B3LYP run on Ag2InGaGeO6 [C2] finished: volume of the conventional unit cell (Z = 2) = 311.5 Å³
rev-vdW-DF2 run on monoclinic AgNiBr6 [C2/m] finished: cell volume (Z = 2) = 436.2 Å³, volume per atom = 27.26 Å³
r2SCAN+U run on triclinic FeCoCa2O6 [P-1] finished: conventional cell volume (10 atoms) = 106.4 Å³
HSE06 run on rhombohedral CuRb3Cs2Sb2 [R3m] finished: conventional cell volume (hexagonal axes, Z = 3) = 1015 Å³